Simulation summary

W8Ru (I4/mmm, tetragonal) by r2SCAN meta-GGA -> N(EF) 0.69 per eV per atom
MgCoSi (Pnma, orthorhombic) by r2SCAN meta-GGA -> N(EF) 0.53 per eV per atom
LaYPt2Ga2 (P-3m1, trigonal) by r2SCAN meta-GGA -> N(EF) 0.68 per eV per atom
YbNiIn4 (Cmcm, orthorhombic) by r2SCAN meta-GGA -> N(EF) 0.46 per eV per atom
MgNbB4 (Immm) by r2SCAN meta-GGA -> N(EF) 0.19 per eV per atom
Ni2Ta9Se6 (P-62m) by r2SCAN meta-GGA -> N(EF) 0.38 per eV per atom
C14 HoMg2 by r2SCAN meta-GGA -> N(EF) 0.88 per eV per atom
Sc5Ni4Au (P4/mmm, tetragonal) by r2SCAN meta-GGA -> N(EF) 0.73 per eV per atom